Calculated properties

1. CaAlTaO5 [C2/c], Si on Al's site: DD-RSH-CAM (remark: further charges may be stable) (1+/0) CTL above the VBM 6.20 eV, (1+/0) CTL below the CBM 1.06 eV
2. HfZrO4 (HZO) [Pc], magnesium–silicon defect pair (MgHf–SiHf), ordered alloy phase: r2SCAN meta-GGA (remark: the host may rearrange around Mg_Hf–Si_Hf(0)) (0/2−) CTL above the VBM 0.84 eV
3. 4H-SiC [P63mc], N on C's site next to S on C's site: HSE06 hybrid DFT (3+/2+) CTL above the VBM 2.01 eV, (3+/2+) CTL below the CBM 1.13 eV, (2+/1+) CTL above the VBM 2.06 eV, (2+/1+) CTL below the CBM 1.08 eV, (1+/0) CTL above the VBM 3.07 eV, (1+/0) CTL below the CBM 0.07 eV
4. YScO3 [Ibca], Zr on Y's site, site 8e at 0 0.25 0.04: HSE06 hybrid DFT (1+/0) CTL above the VBM 5.06 eV, (1+/0) CTL below the CBM 0.58 eV, (0/1−) CTL above the VBM 5.09 eV, (0/1−) CTL below the CBM 0.55 eV, (1−/2−) CTL above the VBM 5.51 eV, (1−/2−) CTL below the CBM 0.12 eV
5. HgCd2Te2Se [Cmc21], F on Se's site: HSE06 hybrid DFT (1+/0) CTL above the VBM 1.01 eV, (1+/0) CTL below the CBM 0.00 eV
6. wadsleyite (magnesium orthosilicate) [Imma], lithium replacing magnesium (LiMg), at (0, 0, 0), Wyckoff 4a: r²SCAN with HSE06 band edges (remark: further charges may be stable) (0/1−) CTL above the VBM 1.34 eV, (0/1−) CTL below the CBM 5.29 eV
7. cotunnite-type calcium hydride, interstitial lithium (Li_i): r²SCAN with HSE06 band edges (1+/0) CTL above the VBM 3.97 eV, (1+/0) CTL below the CBM 0.08 eV
8. alpha-PbO2-type germanium dioxide, oxygen interstitial (O_i): r²SCAN with HSE06 band edges (remark: further charges may be stable) (1+/0) CTL above the VBM 1.59 eV, (1+/0) CTL below the CBM 2.39 eV